Computed values

Ti5Si4 (space group Pnma) | DFT (r2SCAN) | ΔVZP/V_static: 0.56 % of volume | volume V at T = 300 K: 15.23 Å^3/atom | density at 300 K: 4.26 g/cm3 | static-lattice bulk modulus: 149 GPa | B(0 K): 146 GPa | B(300 K): 144 GPa [lab value: Ti5Si4 (tetragonal, P41212): density 4.25 g/cm³]
Zn4SeS3 (space group R3m), (10-116) surface, ending in Zn4SeS3 over Zn4SeS3 | DFT (r2SCAN) | average surface energy of the two slab faces: 0.50 J m-2 | mean surface stress (fxx + fyy)/2 (tension positive): 0.3 N/m
zirconium iron arsenide (Zr6FeAs2) (space group #189) | PBEsol+DMFT | highest long-lived on-site d-electron moment in the paramagnetic (PM) phase: 0.354 μ_B | largest equal-time local magnetic moment of any d shell: 1.796 μ_B | ratio of the quasiparticle effective mass to the band mass: 1.093
magnesium indium selenide (Mg3In2Se6) (space group #146), hole carriers | r²SCAN + spin-orbit coupling | maximum power factor divided by relaxation time at 300 K: 7.2 ×10¹⁰ W/(m K² s) | maximum power factor divided by relaxation time at 600 K: 15 ×10¹⁰ W/(m K² s) | maximum power factor divided by relaxation time at 900 K: 19 ×10¹⁰ W/(m K² s)
BaSrMgSbAs (space group #36) | r²SCAN and r²SCAN+rVV10 | high-frequency dielectric constant: 8.41 | ionic dielectric constant: 6.33 | n: 2.90 | birefringence Δn: 0.092 | below-gap reflectance: 0.237 | high-frequency polarizability α∞: 28.2 Å³ per formula unit
vanadium molybdenum carbide (V2Mo2C3) (space group #12) | DFT (r2SCAN) | (ρλ)_max (worst transport axis): 16.3 ×10⁻¹⁶ Ω m²
SrCa5Bi6 intermetallic (space group #10) | r²SCAN+rVV10 | N(EF) with SOC: 0.29 per eV per atom
Cs2AgBiF6 (space group Fm-3m) | DFT (r2SCAN) | 11 component of the elastic stiffness tensor in Voigt notation: 67.1 GPa | 12 component of the elastic stiffness tensor in Voigt notation: 31.5 GPa | 44 component of the elastic stiffness tensor in Voigt notation: 9.8 GPa